Within DFT (r2SCAN), the (001) surface of YNiGa (Pnma) (ending in Y over NiGa) is found to have a surface energy per unit area of 1.7 J/m^2.

the Br2Cl5Cs (010) surface (P-1) was studied in r2SCAN+rVV10 (remark: perhaps lowered by a distortion), where its surface energy per unit area equals 0.1 J/m^2.

The (001) facet of La3CuO6 (lanthanum copper oxide) (P2/m) was studied in r2SCAN+U, where its surface energy per unit area equals 1.0 J/m^2.

Within hybrid DFT (HSE06), the (110) facet of Ta-Ru compound Ta2Ru (P4/mmm) (thickness t = 9.0 Å) (remark: doubtful: it includes the strain energy of another functional's geometry) is found to have a surface energy per unit area of 2.7 J/m^2.

the selenium dioxide (110) surface (P4_2/mbc) (terminated by a half-occupied layer of O over Se) was studied in r2SCAN+rVV10, where its surface energy per unit area equals 0.5 J/m^2.

The (20-21) facet of SrZn4Ge (strontium zinc germanide) (P-6m2) was studied in DFT (r2SCAN), where its surface energy per unit area equals 0.7 J/m^2.

Within DFT (r2SCAN), the delta′-strontium metasilicate (10-2) surface (P2_1/c) (terminated by O (out of SrO) over Sr (out of SrO) and Si) is found to have a surface energy per unit area of 0.9 J/m^2.

Within DFT (r2SCAN), the (10-10) facet of Th-Ir-Al compound ThIrAl (P-62m) (thickness t = 6.2 Å) is found to have a surface energy per unit area of 1.6 J/m^2.

Within DFT (r2SCAN), the (331) facet of Hf-Ta-Mo-Ga compound HfTa8MoGa2 (Cccm) is found to have a surface energy per unit area of 2.3 J/m^2.

The (001) facet of Ca-Mg-Ni compound Ca2MgNi2 (Immm) (terminated by Ca over MgNi2) was studied in DFT (r2SCAN), where its surface energy per unit area equals 0.8 J/m^2.

The (001) facet of Ba2PbF6 (barium lead fluoride) (Immm) (thickness t = 12.8 Å) was studied in DFT (PBEsol), where its surface energy per unit area equals 0.5 J/m^2.

Within DFT (r2SCAN), the GeO8Ti3 (111) surface (C222) is found to have a surface energy per unit area of 0.8 J/m^2.

The (111) surface of Ba2TmNbO6 (Fm-3m) (ending in half a plane of Tm over BaO3) was studied in DFT (r2SCAN), where its surface energy per unit area equals 1.6 J/m^2.

The (10-10) surface of BaSrMn2O6 (P63/mmc) (ending in half a plane of Ba2O2 over 2 O) was studied in r2SCAN+U, where its surface energy per unit area equals 1.0 J/m^2.

the wurtzite-derived beryllium silicon nitride (210) surface was studied in DFT (r2SCAN) (remark: may be polar), where its surface energy per unit area equals 2.8 J/m^2.

The (100) facet of RaW3O10 (radium tungsten oxide) (P2_1/c) was studied in DFT (r2SCAN), where its surface energy per unit area equals 0.2 J/m^2.

Within r2SCAN+rVV10, the Mo3Se4Te2 (010) surface (Cm) is found to have a surface energy per unit area of 1.3 J/m^2.

The (10-10) facet of CaScSe2 (calcium scandium selenide) (R-3m) (thickness t = 4.5 Å) was studied in DFT (r2SCAN), where its surface energy per unit area equals 0.8 J/m^2.

Within DFT (r2SCAN), the (102) surface of Mg2SnGeSb4 (I-4) is found to have a surface energy per unit area of 0.5 J/m^2.

The (012) facet of Zr2NiSi (zirconium nickel silicide) (P2_1/m) (spin polarisation off) was studied in DFT (r2SCAN), where its surface energy per unit area equals 1.7 J/m^2.

The (10-2) surface of LaTa3O9 (P21/m) was studied in DFT (r2SCAN), where its surface energy per unit area equals 0.8 J/m^2.

The (101) facet of nickelphosphide (trinickel phosphide) (spin polarisation off) was studied in DFT (r2SCAN), where its surface energy per unit area equals 1.9 J/m^2.

the B2N5Nb11 (010) surface (Pmn2_1) was studied in DFT (PBEsol), where its surface energy per unit area equals 2.8 J/m^2.

The (11-20) facet of Zr-Pd-Ni-Al compound Zr2Pd3NiAl2 (P3m1) (thickness t = 4.2 Å) was studied in r2SCAN+rVV10, where its surface energy per unit area equals 2.0 J/m^2.

the B8 magnesium telluride (11-20) surface (thickness t = 10.5 Å) was studied in DFT (r2SCAN), where its surface energy per unit area equals 0.5 J/m^2.

the SSb4Y5 (100) surface (I4/m) (terminated by a half-occupied layer of YS over YSb) was studied in r2SCAN+rVV10, where its surface energy per unit area equals 1.0 J/m^2.

Within DFT (r2SCAN), the AgO6SbTe (011) surface (Imma) (different surface termination) (remark: may be polar) is found to have a surface energy per unit area of 0.9 J/m^2.

The (011) surface of Ti3NiO (Cmcm) (no spin) was studied in DFT (r2SCAN), where its surface energy per unit area equals 2.3 J/m^2.

The (111) facet of Ni-Rh-In compound Ni2RhIn (F-43m) was studied in DFT (r2SCAN), where its surface energy per unit area equals 1.8 J/m^2.

Within DFT (r2SCAN), the BaKSi2Te8TlZn2 (110) surface (P222) is found to have a surface energy per unit area of 0.3 J/m^2.

The (0001) surface of Li3TmNi8 (R3m) (no spin) was studied in DFT (r2SCAN), where its surface energy per unit area equals 1.6 J/m^2.

Within DFT (r2SCAN), the Be6NaO36Sc4Si12 (0001) surface (P6/m) is found to have a surface energy per unit area of 1.6 J/m^2.